DFT results

Task: estimate the r²SCAN result for Mg₂Zn₁₇ (space group #166).
Answer: Drude plasma frequency 6.01 eV, RMS Fermi velocity 8.88 ×10⁵ m/s, product of resistivity and mean free path 12.9 ×10⁻¹⁶ Ω m², min. plasma freq. 5.88 eV, largest principal plasma frequency 6.08 eV and ρλ product along the best axis 12.7 ×10⁻¹⁶ Ω m²

Task: estimate the r²SCAN result for AlO₄Os (space group #109).
Answer: volume per atom 9.9 Å³ per atom

Q: What does r²SCAN give for Ge₂SrZn₂ (space group #139)?
A: The Zn 3d orbital occupancy per atom is 10, the zinc 3d band centre (filled states only, Fermi level at zero) is -7.56 eV, the Ge 4s orbital occupancy per atom is 1.8, the germanium 4s band centre (filled states only, Fermi level at zero) is -8.20 eV, the Ge 4p orbital occupancy per atom is 3.4 and the germanium 4p band centre (filled states only, Fermi level at zero) is -2.93 eV.

Q: What does r²SCAN+rVV10 give for Ag5MnBr12 (space group C2/m)?
A: The calculated energy band gap is 0.00 eV.